Task: estimate the r²SCAN result for Li1 O4 Pd1 Rh1 (space group #74).
Answer: calculated Eg 0.5 eV

Task: estimate the r²SCAN result for TiO(SO4) (titanium(IV) oxysulfate) (space group #62) (remark: has imaginary modes; without LO-TO splitting).
Answer: highest phonon wavenumber at q = 0 (without LO–TO splitting) 1267 cm-1

Q: What does HSE06 + SOC give for electron transport in Na2SnO3 (sodium metastannate) (space group #15)?
A: The maximum PF/τ at room temperature is 2.5 ×10¹⁰ W/(m K² s), the maximum PF/τ at 600 K is 6.8 ×10¹⁰ W/(m K² s) and the maximum PF/τ at 900 K is 12 ×10¹⁰ W/(m K² s).

Q: What does r²SCAN + SOC give for Ba5 Bi2 O1 Te1 (space group #123) (remark: The undoped crystal's own electrons and holes change the coefficient by 10 μV/K or more up to 10¹⁸ per cm³ at 600 K and up to 10¹⁹ at 900 K, and the second set's often at heavier doping and lower temperature too. Those values hang on the gap, and on giving electrons and holes the same relaxation time. r2SCAN usually makes a gap too narrow)?
A: The Seebeck coefficient α at room temperature without doping is 112 μV/K, the Seebeck coefficient α at 600 K without doping is 73 μV/K and the Seebeck coefficient α at 900 K without doping is 48 μV/K.

Task: estimate the HSE result for Be3 O4 Zn1 (space group #121).
Answer: high-frequency dielectric constant 3.18, optical index n 1.78, double refraction 0.004, normal-incidence reflectance below the band gap 0.079 and electronic polarizability αe 6.36 Å³ per formula unit

Task: estimate the GGA-PBEsol result for S1 Se1 Te4 Zn6 (space group #156).
Answer: CBM effective mass 0.11 m_0

Task: estimate the r²SCAN result for AgAuSe2 (space group C2/m).
Answer: average volume per atom 23 Å^3/atom

Task: estimate the r²SCAN result for Pd2 Pt6 Zn1 (space group #136).
Answer: real permittivity ε′ at 633 nm -20 and imaginary part of the relative permittivity at 633 nm 20